Calculated properties

DFT (PBEsol) predicts that orthorhombic Ni2VSi (Pmc2_1, No. 26) has a cell volume of 91.75 Å³ and a number of formula units Z of 2.
r2SCAN meta-GGA predicts that trigonal NiAuSn2 (P-3m1, No. 164) has a cell volume (Z = 1) of 78.12 Å³.
DFT (PBEsol) gives NbW3C2N2 (Pmm2) a cell volume V of 82.45 Å³ and a number of atoms in the cell of 8.
r²SCAN+rVV10 predicts that La6NTe5 (C2/m) has a conventional cell volume of 741.8 Å³ and a number of formula units Z of 2.
LDA+SOC predicts that cubic HfCu2In (Fm-3m, No. 225) has a unit cell volume of 243.6 Å³ and a number of formula units Z of 4.
DFT-LDA gives tetragonal ZrAuLi (I4mm, No. 107) a volume of the unit cell of 101.0 Å³ and a number of atoms in the cell of 6.
DFT-LDA gives AgSbS2 (I41/amd) a cell volume V of 318.9 Å³ and a number of formula units Z of 4.
r2SCAN meta-GGA predicts that hexagonal KMg3In2 (P6/mmm, No. 191) has a volume of the conventional unit cell of 171.1 Å³, a number of atoms in the cell of 6 and a volume per atom of 28.52 Å³.